formula, symmetry, system, functional, remark, result
SrHf(AsO₄)₂, C2/m, hole carriers, HSE06+SOC, -, Seebeck coefficient at 600 K (doping 1e+18 per cm³) 799 μV/K; Seebeck coefficient at 600 K (doping 1e+19 per cm³) 601 μV/K; Seebeck coefficient at 600 K (doping 1e+20 per cm³) 402 μV/K; Seebeck coefficient at 600 K (doping 1e+21 per cm³) 202 μV/K
MgSnP₂, I4̄2d, electron transport, HSE06+SOC, -, Seebeck coefficient at 600 K (doping 1e+18 per cm³) -402 μV/K; Seebeck coefficient at 600 K (doping 1e+19 per cm³) -234 μV/K; Seebeck coefficient at 600 K (doping 1e+20 per cm³) -175 μV/K; Seebeck coefficient at 600 K (doping 1e+21 per cm³) -110 μV/K
Sr₂SiSe₂S₂, P2₁/m, hole carriers, HSE06+SOC, -, Seebeck coefficient at 600 K (doping 1e+18 per cm³) 575 μV/K; Seebeck coefficient at 600 K (doping 1e+19 per cm³) 378 μV/K; Seebeck coefficient at 600 K (doping 1e+20 per cm³) 194 μV/K; Seebeck coefficient at 600 K (doping 1e+21 per cm³) 57 μV/K
Ag3TaS4, P-43m, electrons, HSE06+SOC, -, Seebeck coefficient at 600 K (doping 1e+18 per cm³) -638 μV/K; Seebeck coefficient at 600 K (doping 1e+19 per cm³) -442 μV/K; Seebeck coefficient at 600 K (doping 1e+20 per cm³) -262 μV/K; Seebeck coefficient at 600 K (doping 1e+21 per cm³) -109 μV/K
α-MgSO₄, -, hole carriers, r2SCAN+SOC, -, Seebeck coefficient at 600 K (doping 1e+18 per cm³) 781 μV/K; Seebeck coefficient at 600 K (doping 1e+19 per cm³) 582 μV/K; Seebeck coefficient at 600 K (doping 1e+20 per cm³) 385 μV/K; Seebeck coefficient at 600 K (doping 1e+21 per cm³) 195 μV/K
cubic LaH₃, -, electron transport, r2SCAN+SOC, "The undoped crystal's own electrons and holes change the coefficient by 10 μV/K or more up to 10¹⁹ per cm³ at 300 K, up to 10²⁰ at 600 K and up to 10²⁰ at 900 K, and the second set's often at heavier doping and lower temperature too. Those values, of which some even have their sign reversed, hang on the gap, and on giving electrons and holes the same relaxation time. r2SCAN usually makes a gap too narrow. HSE06 gives these bands a gap of 0.21 eV", Seebeck coefficient at 600 K (doping 1e+18 per cm³) 12 μV/K; Seebeck coefficient at 600 K (doping 1e+19 per cm³) -54 μV/K; Seebeck coefficient at 600 K (doping 1e+20 per cm³) -272 μV/K; Seebeck coefficient at 600 K (doping 1e+21 per cm³) -167 μV/K
SrBe₃O₄, P6̄2c, hole carriers, r2SCAN+SOC, -, Seebeck coefficient at 600 K (doping 1e+18 per cm³) 764 μV/K; Seebeck coefficient at 600 K (doping 1e+19 per cm³) 565 μV/K; Seebeck coefficient at 600 K (doping 1e+20 per cm³) 370 μV/K; Seebeck coefficient at 600 K (doping 1e+21 per cm³) 189 μV/K
BaSr2O3, Immm, electrons, r2SCAN+SOC, -, Seebeck coefficient at 600 K (doping 1e+18 per cm³) -602 μV/K; Seebeck coefficient at 600 K (doping 1e+19 per cm³) -405 μV/K; Seebeck coefficient at 600 K (doping 1e+20 per cm³) -217 μV/K; Seebeck coefficient at 600 K (doping 1e+21 per cm³) -69 μV/K
InGeO₃, P3̄1m, electron transport, HSE06+SOC, -, Seebeck coefficient at 600 K (doping 1e+18 per cm³) -413 μV/K; Seebeck coefficient at 600 K (doping 1e+19 per cm³) -222 μV/K; Seebeck coefficient at 600 K (doping 1e+20 per cm³) -75 μV/K
defect chalcopyrite HgAl₂Se₄, -, electron transport, HSE06+SOC, -, Seebeck coefficient at 600 K (doping 1e+18 per cm³) -380 μV/K; Seebeck coefficient at 600 K (doping 1e+19 per cm³) -193 μV/K; Seebeck coefficient at 600 K (doping 1e+20 per cm³) -67 μV/K
PbSe₂, I4/mcm, hole carriers, HSE06+SOC, -, Seebeck coefficient at 600 K (doping 1e+18 per cm³) -47 μV/K; Seebeck coefficient at 600 K (doping 1e+19 per cm³) -12 μV/K; Seebeck coefficient at 600 K (doping 1e+20 per cm³) 123 μV/K; Seebeck coefficient at 600 K (doping 1e+21 per cm³) 52 μV/K
BaAu₂GeTe₄, I222, electron transport, r2SCAN+SOC, "The undoped crystal's own electrons and holes change the coefficient by 10 μV/K or more up to 10¹⁹ per cm³ at 300 K, up to 10²⁰ at 600 K and up to 10²⁰ at 900 K, and the second set's often at heavier doping and lower temperature too. Those values, of which some even have their sign reversed, hang on the overlap, and on giving electrons and holes the same relaxation time. r2SCAN can close a real gap. HSE06 gives these bands a gap of 0.11 eV", Seebeck coefficient at 600 K (doping 1e+18 per cm³) 7 μV/K; Seebeck coefficient at 600 K (doping 1e+19 per cm³) -5 μV/K; Seebeck coefficient at 600 K (doping 1e+20 per cm³) -73 μV/K; Seebeck coefficient at 600 K (doping 1e+21 per cm³) -53 μV/K
elpasolite Cs₂LiYCl₆, Fm3̄m, electron transport, r2SCAN+SOC, -, Seebeck coefficient at 600 K (doping 1e+18 per cm³) -750 μV/K; Seebeck coefficient at 600 K (doping 1e+19 per cm³) -552 μV/K; Seebeck coefficient at 600 K (doping 1e+20 per cm³) -355 μV/K; Seebeck coefficient at 600 K (doping 1e+21 per cm³) -170 μV/K
ZrNiH3, Cmcm, holes, r2SCAN+SOC, "The undoped crystal's own electrons and holes change the coefficient by 10 μV/K or more up to 10²¹ per cm³ at 300 K, up to 10²¹ at 600 K and up to 10²¹ at 900 K, and the second set's often at heavier doping and lower temperature too. Those values hang on the overlap, and on giving electrons and holes the same relaxation time. r2SCAN can close a real gap", Seebeck coefficient at 600 K (doping 1e+18 per cm³) 2 μV/K; Seebeck coefficient at 600 K (doping 1e+19 per cm³) 2 μV/K; Seebeck coefficient at 600 K (doping 1e+20 per cm³) 2 μV/K; Seebeck coefficient at 600 K (doping 1e+21 per cm³) 3 μV/K
InAsSe₃, C2/m, hole carriers, HSE06+SOC, -, Seebeck coefficient at 600 K (doping 1e+18 per cm³) 644 μV/K; Seebeck coefficient at 600 K (doping 1e+19 per cm³) 448 μV/K; Seebeck coefficient at 600 K (doping 1e+20 per cm³) 248 μV/K; Seebeck coefficient at 600 K (doping 1e+21 per cm³) 61 μV/K
melilite-type Ca₂ZnGe₂O₇, -, electron transport, HSE06+SOC, -, Seebeck coefficient at 600 K (doping 1e+18 per cm³) -472 μV/K; Seebeck coefficient at 600 K (doping 1e+19 per cm³) -277 μV/K; Seebeck coefficient at 600 K (doping 1e+20 per cm³) -109 μV/K
BiCuOSe, P4/nmm, electron transport, HSE06+SOC, -, Seebeck coefficient at 600 K (doping 1e+18 per cm³) -446 μV/K; Seebeck coefficient at 600 K (doping 1e+19 per cm³) -264 μV/K; Seebeck coefficient at 600 K (doping 1e+20 per cm³) -129 μV/K
ZnSc₂S₄ thiospinel, -, electron transport, HSE06+SOC, -, Seebeck coefficient at 600 K (doping 1e+18 per cm³) -436 μV/K; Seebeck coefficient at 600 K (doping 1e+19 per cm³) -243 μV/K; Seebeck coefficient at 600 K (doping 1e+20 per cm³) -89 μV/K
CaCdGe, P6̄2m, hole carriers, HSE06+SOC, -, Seebeck coefficient at 600 K (doping 1e+18 per cm³) -48 μV/K; Seebeck coefficient at 600 K (doping 1e+19 per cm³) -42 μV/K; Seebeck coefficient at 600 K (doping 1e+20 per cm³) 11 μV/K; Seebeck coefficient at 600 K (doping 1e+21 per cm³) 38 μV/K
ZrGeO₄, I4₁/amd, hole carriers, r2SCAN+SOC, -, Seebeck coefficient at 600 K (doping 1e+18 per cm³) 806 μV/K; Seebeck coefficient at 600 K (doping 1e+19 per cm³) 608 μV/K; Seebeck coefficient at 600 K (doping 1e+20 per cm³) 411 μV/K; Seebeck coefficient at 600 K (doping 1e+21 per cm³) 222 μV/K
MgBeS₂, Cm, hole carriers, HSE06+SOC, -, Seebeck coefficient at 600 K (doping 1e+18 per cm³) 665 μV/K; Seebeck coefficient at 600 K (doping 1e+19 per cm³) 467 μV/K; Seebeck coefficient at 600 K (doping 1e+20 per cm³) 275 μV/K; Seebeck coefficient at 600 K (doping 1e+21 per cm³) 121 μV/K
Sc₂VO₄(AsO₄), I4̄m2, electron transport, HSE06+SOC, -, Seebeck coefficient at 600 K (doping 1e+18 per cm³) -658 μV/K; Seebeck coefficient at 600 K (doping 1e+19 per cm³) -460 μV/K; Seebeck coefficient at 600 K (doping 1e+20 per cm³) -266 μV/K; Seebeck coefficient at 600 K (doping 1e+21 per cm³) -102 μV/K
RbCu₂VS₄, Ama2, hole carriers, HSE06+SOC, -, Seebeck coefficient at 600 K (doping 1e+18 per cm³) 740 μV/K; Seebeck coefficient at 600 K (doping 1e+19 per cm³) 542 μV/K; Seebeck coefficient at 600 K (doping 1e+20 per cm³) 347 μV/K; Seebeck coefficient at 600 K (doping 1e+21 per cm³) 168 μV/K
Ca₅Al₂P₆, Pbam, hole carriers, r2SCAN+SOC, "The undoped crystal's own electrons and holes change the coefficient by 10 μV/K or more up to 10¹⁹ per cm³ at 900 K, and the second set's often at heavier doping and lower temperature too. Those values hang on the gap, and on giving electrons and holes the same relaxation time. r2SCAN usually makes a gap too narrow. HSE06 gives these bands a gap of 1.19 eV", Seebeck coefficient at 600 K (doping 1e+18 per cm³) 629 μV/K; Seebeck coefficient at 600 K (doping 1e+19 per cm³) 437 μV/K; Seebeck coefficient at 600 K (doping 1e+20 per cm³) 238 μV/K; Seebeck coefficient at 600 K (doping 1e+21 per cm³) 34 μV/K
Ca5SnTe6, C2/m, holes, HSE06+SOC, -, Seebeck coefficient at 600 K (doping 1e+18 per cm³) 706 μV/K; Seebeck coefficient at 600 K (doping 1e+19 per cm³) 508 μV/K; Seebeck coefficient at 600 K (doping 1e+20 per cm³) 312 μV/K; Seebeck coefficient at 600 K (doping 1e+21 per cm³) 127 μV/K
KCdCl₃, Pnma, electron transport, r2SCAN+SOC, -, Seebeck coefficient at 600 K (doping 1e+18 per cm³) -480 μV/K; Seebeck coefficient at 600 K (doping 1e+19 per cm³) -285 μV/K; Seebeck coefficient at 600 K (doping 1e+20 per cm³) -114 μV/K
CaZn2Sb2, P-3m1, holes, HSE06+SOC, -, Seebeck coefficient at 600 K (doping 1e+18 per cm³) 26 μV/K; Seebeck coefficient at 600 K (doping 1e+19 per cm³) 243 μV/K; Seebeck coefficient at 600 K (doping 1e+20 per cm³) 102 μV/K
CdZnTe₂, R3m, electron transport, r2SCAN+SOC, -, Seebeck coefficient at 600 K (doping 1e+18 per cm³) -303 μV/K; Seebeck coefficient at 600 K (doping 1e+19 per cm³) -132 μV/K; Seebeck coefficient at 600 K (doping 1e+20 per cm³) -49 μV/K
Zn(AsF6)2, P-1, electrons, HSE06+SOC, -, Seebeck coefficient at 600 K (doping 1e+18 per cm³) -547 μV/K; Seebeck coefficient at 600 K (doping 1e+19 per cm³) -350 μV/K; Seebeck coefficient at 600 K (doping 1e+20 per cm³) -167 μV/K; Seebeck coefficient at 600 K (doping 1e+21 per cm³) -45 μV/K
Li₂In₂SiS₆, Cc, electron transport, HSE06+SOC, -, Seebeck coefficient at 600 K (doping 1e+18 per cm³) -468 μV/K; Seebeck coefficient at 600 K (doping 1e+19 per cm³) -274 μV/K; Seebeck coefficient at 600 K (doping 1e+20 per cm³) -110 μV/K
Ba₃CaGe₂, Ibam, hole carriers, HSE06+SOC, -, Seebeck coefficient at 600 K (doping 1e+18 per cm³) 118 μV/K; Seebeck coefficient at 600 K (doping 1e+19 per cm³) 327 μV/K; Seebeck coefficient at 600 K (doping 1e+20 per cm³) 177 μV/K; Seebeck coefficient at 600 K (doping 1e+21 per cm³) 57 μV/K
BaAu₂S₂, I4₁/amd, hole carriers, r2SCAN+SOC, -, Seebeck coefficient at 600 K (doping 1e+18 per cm³) 675 μV/K; Seebeck coefficient at 600 K (doping 1e+19 per cm³) 476 μV/K; Seebeck coefficient at 600 K (doping 1e+20 per cm³) 280 μV/K; Seebeck coefficient at 600 K (doping 1e+21 per cm³) 99 μV/K